Computed values

* PtCu6In (P-6m2): MACE-MPA-0 (machine-learned potential) cell volume V (Z = 1) 108.8 Å³
* MgIrH (P4/mmm): DFT (r2SCAN) unit cell volume (3 atoms) 32.91 Å³
* quadruple perovskite LaCu3Cr4O12: r²SCAN+U volume of the unit cell 392.4 Å³, number of formula units Z 2
* Ti2WIn (P4/mmm): DFT (PBEsol) conventional cell volume (Z = 1) 67.98 Å³